{"compound": "orthorhombic CAuClSe", "space_group": "Cmcm, No. 63", "system": "-1% biaxial strain in the (010) plane", "method": "HSE06+D3", "longest center-to-vertex distance in the Au coordination polyhedron [angstrom]": 1.883}